DFT results

With PET-OMat-S (machine-learned potential), we obtain for Ga2AlBP4 [P3m1] a volume of the conventional unit cell of 148.2 Å³, a number of formula units Z of 1 and a volume per atom of 18.52 Å³.